Crystal & Symmetry & Functional & Result \\
\hline
triclinic Ir5Bi & P-1, #2 & r²SCAN & unit-cell volume (Z = 12) 1317 Å³ \\
Sn$_{6}$AgPd & R$\bar{3}$ & HSE & unit-cell volume (hexagonal axes) 598.5 Å³; number of atoms in the cell 24; volume per atom 24.94 Å³ \\
WHg$_{3}$O$_{6}$ & P$\bar{1}$ & r²SCAN+rVV10 & unit-cell volume 293.4 Å³; number of formula units Z 2 \\
PaRbF$_{6}$ & Cmme & r²SCAN & unit-cell volume 575.7 Å³; number of formula units Z 4 \\
SnGe2Si5 & R3m & GFN1-xTB (tight binding) & unit-cell volume (hexagonal axes) 566.2 Å³; number of atoms in the cell 24 \\
NbLi$_{7}$Te$_{2}$ & P4/nmm & r²SCAN & unit-cell volume 1310 Å³; number of atoms in the cell 60 \\
NbGaBa$_{2}$O$_{6}$ & Fm$\bar{3}$m & MACE-MPA-0+D3(BJ) (machine-learned potential) & unit-cell volume 533.4 Å³; number of formula units Z 4 \\
1T-CrTe$_{2}$ & P$\bar{3}$m1 & rVV10 & unit-cell volume (3 atoms) 79.97 Å³; volume per atom 26.66 Å³ \\
CoFeMn$_{2}$Ba$_{2}$P$_{4}$ & C222 & r²SCAN & unit-cell volume (Z = 2) 359.7 Å³ \\
NbTi$_{4}$N$_{5}$ & R$\bar{3}$m & GFN1-xTB (tight binding) & unit-cell volume (hexagonal axes, Z = 3) 256.7 Å³ \\
neodymium orthoferrite (FeNdO$_{3}$) & - & r²SCAN & unit-cell volume (Z = 4) 237.4 Å³; volume per atom 11.87 Å³ \\
Al$_{2}$InSb$_{2}$As & I$\bar{4}$m2 & GGA-PBEsol & unit-cell volume (Z = 2) 343.7 Å³ \\
CsCoRhF6 & Imma & r²SCAN+U & unit-cell volume (Z = 4) 572.0 Å³ \\
MgAc$_{2}$O$_{4}$ & I4/mmm & HSE & unit-cell volume 223.4 Å³; number of atoms in the cell 14 \\
Al$_{5}$Co$_{6}$Mn & Cmmm & r²SCAN & unit-cell volume (Z = 2) 274.3 Å³ \\
Ge$_{4}$SeTe$_{3}$ & Cm & GGA-PBEsol & unit-cell volume 399.4 Å³; number of formula units Z 2 \\
Sn$_{4}$MgBa$_{3}$O$_{12}$ & Pmm2 & GGA-PBEsol & unit-cell volume (20 atoms) 278.7 Å³ \\
CaAuAs & P-6m2 & PBEsol+D3(BJ) & unit-cell volume 63.60 Å³; number of atoms in the cell 3 \\
Nb$_{2}$LaGe$_{2}$ & I4/mmm & r²SCAN & unit-cell volume (Z = 2) 209.0 Å³ \\
CuPd$_{2}$Zr & I4/mmm & GGA-PBEsol & unit-cell volume 121.4 Å³; number of formula units Z 2 \\
HfTe$_{2}$ & P6$_{3}$mc & rev-vdW-DF2 & unit-cell volume (6 atoms) 182.6 Å³; volume per atom 30.43 Å³ \\
Ta$_{5}$As$_{4}$ & I4/m & r²SCAN & unit-cell volume 333.5 Å³; number of atoms in the cell 18 \\
SrBaH4 & P4/mmm & AM05 & unit-cell volume 112.1 Å³; number of formula units Z 1; volume per atom 18.68 Å³ \\
CuTa & P4/mmm & PET-OMat-S (machine-learned potential) & unit-cell volume (Z = 1) 30.15 Å³ \\